[r²SCAN] Zn4Fe5 [I4/mmm, #139]: largest atomic magnetic moment = 2.81 μ_B, volume magnetization μ_0M = 1.35 T, absolute spin polarisation at the Fermi level = 42 %, FM stabilisation energy against the most favourable competing order = 97 meV per magnetic atom